Computed values

formula  space group  theory  density of states at the Fermi level [per eV per atom]
Y4Fe4Al  C2/m, monoclinic  r²SCAN  0.52
LuNiAl  P-62m, hexagonal  r²SCAN  0.66
Zr2MoB6  P6/mmm, hexagonal  r²SCAN  0.29
Ni6GaGe  P4/mmm, tetragonal  r²SCAN  0.63
Ni7Ge3  C2/m, monoclinic  r²SCAN  0.49
Zr5Sn3O  P63/mcm, hexagonal  r²SCAN  0.55
CaMgAu6  P4/mmm, tetragonal  r²SCAN  0.33
CuNiI4  C2, monoclinic  r2SCAN+U+rVV10  0.75
YAgAu2Zn2  P-3m1, trigonal  r²SCAN  0.37
CaLaIn2  I4/mmm, tetragonal  r²SCAN  0.38
Zr5Zn3  Cmmm, orthorhombic  r²SCAN  0.74
CaLa2YRh  P4/mmm, tetragonal  r²SCAN  1.34
Cs2RaZn3F12  R-3m, rhombohedral  r²SCAN  0.22
La2Pd4Pt2Si  I4/mmm  r²SCAN  0.37
Ba2Pd4Zn3In  P-4m2  r²SCAN  0.46
BaLaPt2  R-3m  r²SCAN  0.52